DFT results

MgPt2Zn [P4/mmm] by r²SCAN → free-carrier plasma energy without interband screening 6.59 eV, minimum unscreened ħω_p over polarizations 6.02 eV, lowest plasmon energy 16.56 eV, plasmonic figure of merit −ε′/ε″ at 633 nm 0.43, solar absorptivity of the opaque material 33 %, daylight transmission at 10 nm thickness 28 %
trigonal Au6La2Zn [P-3m1, no. 164] by r²SCAN → free-carrier plasma energy without interband screening 4.76 eV, lowest plasmon energy 11.24 eV, plasmonic figure of merit −ε′/ε″ at 633 nm 0.63, solar absorptivity of the opaque material 35 %, daylight transmission at 10 nm thickness 32 %, spectral width of the indefinite-permittivity range 0.00 eV
tetragonal Ru4Y5Zn [P4/mmm, no. 123] by r²SCAN → free-carrier plasma energy without interband screening 5.54 eV, minimum unscreened ħω_p over polarizations 5.20 eV, lowest plasmon energy 11.77 eV, plasmonic figure of merit −ε′/ε″ at 633 nm 0.12, solar absorptivity of the opaque material 42 %, daylight transmission at 10 nm thickness 35 %
orthorhombic Al2PdSc [Cmcm, no. 63] by r²SCAN → free-carrier plasma energy without interband screening 3.98 eV, minimum unscreened ħω_p over polarizations 3.13 eV, lowest plasmon energy 15.38 eV, plasmonic figure of merit −ε′/ε″ at 633 nm 0.17, solar absorptivity of the opaque material 42 %, daylight transmission at 10 nm thickness 27 %
tetragonal In2Mg3Sn [P4/mmm, no. 123] by r²SCAN → free-carrier plasma energy without interband screening 8.94 eV, minimum unscreened ħω_p over polarizations 7.36 eV, lowest plasmon energy 11.96 eV, plasmonic figure of merit −ε′/ε″ at 633 nm 0.50, solar absorptivity of the opaque material 17 %, daylight transmission at 10 nm thickness 11 %
cubic Ag2F7Zn2 [Fd-3m, no. 227] by r²SCAN → free-carrier plasma energy without interband screening 0.49 eV, lowest plasmon energy 0.88 eV, transparency window width above the plasmon energy 1.47 eV, solar absorptivity of the opaque material 91 %, daylight transmission at 10 nm thickness 92 %, interband ε_2 averaged over 800–2500 nm 0.88
orthorhombic Cu2GaS3 [Imm2, no. 44] by r²SCAN → free-carrier plasma energy without interband screening 2.94 eV, minimum unscreened ħω_p over polarizations 2.53 eV, lowest plasmon energy 1.69 eV, transparency window width above the plasmon energy 0.53 eV, solar absorptivity of the opaque material 65 %, daylight transmission at 10 nm thickness 89 %
monoclinic AlPd2Zn3 [C2/c, no. 15] by r²SCAN → free-carrier plasma energy without interband screening 6.37 eV, minimum unscreened ħω_p over polarizations 4.92 eV, lowest plasmon energy 15.55 eV, plasmonic figure of merit −ε′/ε″ at 633 nm 0.58, solar absorptivity of the opaque material 33 %, daylight transmission at 10 nm thickness 30 %